First-principles data

Task: estimate the r²SCAN shifted to the HSE06 gap result for Ba₂Zn₂(PO₄)₂(TeO₃) (P2₁/c, no. 14).
Answer: refractive index at 589 nm (nearly perpendicular to the bc plane) 1.75, refractive index at 589 nm (at 5° from c) 1.78 and refractive index at 589 nm (along b) 1.79

Task: estimate the a hydrogen-like model (on r²SCAN's band mass) result for Hf_In in ZnIn₂SnSb₄ (I4̄2m, no. 121) (remark: a hydrogen-like estimate).
Answer: defect's deepest level by HSE06, from the nearer band edge 0.00 eV and Hf's donor level below the conduction-band bottom, by HSE06 0.00 eV

Q: What does r²SCAN+U give for Li₁₁Cr₃Ti₄O₁₈ (C2/m, no. 12)?
A: The density is 3.72 g/cm³ and the energy above competing phases is 17 meV/atom.

Q: What does HSE06 give for Mg₃MnSe₄ (Pmn2₁, no. 31)?
A: The calculated least direct gap is 3.42 eV.